Computed values

| Compound | Symmetry | System | Theory | Remark | Result |
|---|---|---|---|---|---|
| SrWON2 | P1 | N vacancy, site 1a at 0.26 0.71 0.74, in equilibrium with the phases into which the crystal would decompose | r2SCAN with HSE06 band edges | further charges may be stable | defect formation energy of the +3 charge state for E_F at the valence band edge -2.23 eV; defect formation energy of the +2 charge state for E_F at the valence band edge -1.23 eV; defect formation energy of the +1 charge state for E_F at the valence band edge -0.21 eV; defect formation energy of the 0 charge state for E_F at the valence band edge 1.20 eV |
| ScPSe | Pnma | - | DFT (r2SCAN) | - | V_zz(Sc) -0.55 ×10²¹ V/m²; (V_xx − V_yy)/V_zz at the Sc site 0.76; modulus of the scandium nuclear quadrupole coupling e²Qq/h 2.92 MHz; highest ν_NQR(Sc) 0.587 MHz; V_zz(P) -10.2 ×10²¹ V/m²; (V_xx − V_yy)/V_zz at the P site 0.56 |
| Mo2ZrO7 | Cmmm, orthorhombic | - | r2SCAN+rVV10 | the magnetic order is undecided | maximum on-site magnetic moment 0.34 μ_B; saturation magnetisation μ_0M_s 0.00 T; magnitude of the spin polarisation P at the Fermi energy 0.00 %; energy by which FM order is favored over the best competing order -2 meV per magnetic atom |
| CsNa2CuBr4 | Cmcm | - | r2SCAN+rVV10 | - | m_h* along a 1.7 m_0; c-axis hole effective mass 18 m_0 |